DFT results

formula; symmetry; theory; remark; result
Ce₂ZnNiN; No. 123; DFT-HSE06; -; conventional cell volume (Z = 1) 89.53 Å³
VFe₃; No. 221; DFT-PBEsol; doubtful; "conventional cell volume (4 atoms) 42.96 Å³; volume per atom 10.74 Å³"
B20 NiSi; No. 198; PET-MAD-S 1.6 (machine-learned potential); -; "conventional cell volume 89.35 Å³; number of atoms in the cell 8"
NbVO4; Pmn21; PET-OMat-S (machine-learned potential); -; conventional cell volume (Z = 2) 141.6 Å³